Simulation summary

compound; space group; system; theory; remark; result; measured
Ba3Mg2; No. 164; -; DFT-r2SCAN; -; net magnetic moment μ 0.11 μB/atom; -
NbRh; No. 123; -0.8% (100) biaxial strain; DFT (LDA); -; "electronic density of states near the Fermi level (within about 0.2 eV) 0.790 states/eV per atom; avg. Fermi velocity vF 6.243 10⁵ m/s; strain energy per atom 2.708 meV per atom; half-trace of the in-plane stress tensor (compression negative) -3.720 GPa"; -
K2PdO2; No. 71; -; r²SCAN with spin–orbit coupling; -; r2SCAN band gap with spin-orbit coupling 1.80 eV; -
calcium phosphinate; No. 15; -; r²SCAN+rVV10; -; "mean phonon frequency ⟨ω⟩ for Ca atoms 229 cm-1; mean phonon frequency ⟨ω⟩ for H atoms 1391 cm-1; mean phonon frequency ⟨ω⟩ for P atoms 493 cm-1; mean phonon frequency ⟨ω⟩ for O atoms 447 cm-1"; -
Co3Zn2Ga2; No. 166; -; DFT-r2SCAN; -; ρλ figure of merit along the worst transport axis 14.3 ×10⁻¹⁶ Ω m²; -
Tm2CuB4O10; No. 14; -; DFT-r2SCAN; -; "highest phonon frequency ω_max 1292 cm-1; frequency of the highest longitudinal optical (LO) mode at the Γ point 1276 cm-1; average phonon frequency ⟨ω⟩ 552 cm-1; Debye temperature from the first moment of the phonon density of states 1059 K; width of the widest forbidden frequency range between phonon bands 0 cm-1; E_ZPE 102.7 meV per atom"; -
Fe4Mo3O15; No. 146; -; r²SCAN+U; the magnetic order is undecided; net magnetic moment μ 0.00 μB/atom; -
wolframite indium orthotantalate; No. 13; -; DFT-r2SCAN; -; bulk modulus K 190 GPa; bulk modulus 179 GPa (wolframite)
NbNi4Au; F-43m; -; the bands' velocities (r²SCAN, with PBEsol's spin-orbit correction); -; Drude plasma frequency from r2SCAN, SOC-corrected where applicable 2.13 eV; -
Bi2NiOsO8; P-1; -; r²SCAN+U; -; "average Bader charge of Bi 2.11 e; average Bader charge of Ni 1.41 e; average Bader charge of Os 2.80 e; average Bader charge of O -1.05 e"; -
CrNi14Ga; P4/mmm; -; DFT-r2SCAN; -; "ρλ figure of merit along the worst transport axis 13.7 ×10⁻¹⁶ Ω m²; spin polarization P of the electric current 20 %"; -
Tutton salt Cs2Fe(SO4)2·6H2O; -; (1 0 -2) face, a half layer of H termination above a half layer of H and H; r²SCAN+U; -; surface energy 0.21 J/m²; -